{"formula": "rhombohedral Ca2Ag3Au", "sg": "R-3m", "case": "in the unit cell of Ca2Pd3Au", "xc": "AM05", "theoretical band gap [eV]": 0.00}
{"formula": "tetragonal RuPt4Ni3", "sg": "I4/mmm", "xc": "r2SCAN+rVV10", "theoretical band gap [eV]": 0.00}
{"formula": "amorphous Al55Ba35B10 oxide", "xc": "r2SCAN+rVV10", "remark": "a learned potential made the glass; this method failed its lab check; its conductivities tend to be low", "thermal conductivity (Allen-Feldman, 300 K) [W/(m·K)]": 0.609, "Dth at room temperature [mm²/s]": 0.321}
{"formula": "tetragonal Zn2SiTe4", "sg": "I-42m", "xc": "r2SCAN and r2SCAN+rVV10", "high-frequency relative permittivity": 8.23, "ionic dielectric constant": 2.21, "real part of the refractive index": 2.87, "birefringence": 0.044, "reflectivity below the band gap": 0.233, "αe [Å³ per formula unit]": 35.2}
{"formula": "chalcopyrite GaAlAs2", "case": "vacancy on the Ga sublattice", "xc": "HSE06", "(2−/3−) triple acceptor level above the valence band [eV]": 1.25, "(2−/3−) triple acceptor level below the conduction band [eV]": 0.83}
{"formula": "rhombohedral Sr4SnO6", "sg": "R-3c", "xc": "r2SCAN+rVV10", "crystal density [g/cm³]": 5.58, "energy above the lowest-energy combination of other phases [meV atom⁻¹]": 23, "crystal binding energy relative to isolated atoms [eV atom⁻¹]": 5.39}
{"formula": "beta-gallium oxide", "sg": "C2/m", "case": "substitutional Pt impurity at the Ga site, on the 4i (0.34, 0, 0.19) site", "xc": "r2SCAN with HSE06 band edges", "remark": "further charges may be stable", "(2+/1+) double donor level above the valence band [eV]": 0.54, "(2+/1+) double donor level below the conduction band [eV]": 3.64}
{"formula": "zinc-blende cadmium telluride", "sg": "F-43m", "xc": "r2SCAN", "temperature derivative of the conduction band minimum energy at room temperature without thermal expansion [meV/K]": -0.14, "zero-point shift ΔE_CBM excluding lattice expansion [meV]": -13, "conduction band edge shift at room temperature (fixed lattice) [meV]": -51}
{"formula": "orthorhombic Cu2CdSnTe2S2", "sg": "Fmm2", "case": "substitutional Mg impurity at the Cu site", "xc": "HSE06", "(1+/0) donor level above the valence band [eV]": 0.56, "(1+/0) donor level below the conduction band [eV]": 0.00}
{"formula": "chalcopyrite magnesium germanium arsenide", "xc": "HSE06", "theoretical smallest direct band-gap energy Eg,dir [eV]": 1.51, "crystal density [g/cm³]": 4.15, "energy above the lowest-energy combination of other phases [meV atom⁻¹]": 8}
{"formula": "trigonal Ca3Mg6BiSb2As3", "sg": "P31m", "xc": "evGW0@r2SCAN", "theoretical band gap [eV]": 1.93}
{"formula": "ScZrIn6", "sg": "P4/mmm", "xc": "r2SCAN", "L* value": 84, "CIELAB red-green coordinate a*": -2, "colour coordinate b*": 6, "CIELAB chroma C*": 6}
{"formula": "Ru3Pt on top of a-Al2O3", "xc": "r2SCAN with HSE06 band edges", "remark": "a learned potential made the glass; doubtful", "ΦBp [eV]": 3.49}
{"formula": "KrF2(112) contacted by YPt3(100)", "xc": "r2SCAN+rVV10 with HSE06 band edges", "remark": "this method failed a lab check: a barrier's change between two metals on one substrate", "ΦBn [eV]": 0.468, "ΦBp [eV]": 4.18}
{"formula": "orthorhombic V3Co2Rh3", "sg": "Immm", "xc": "r2SCAN", "formation energy [eV atom⁻¹]": -0.25}
{"formula": "hexagonal copper(I) cyanide (CuCN)", "sg": "P6mm", "case": "in the unit cell of AuCN", "xc": "sX-LDA", "theoretical band gap [eV]": 3.23}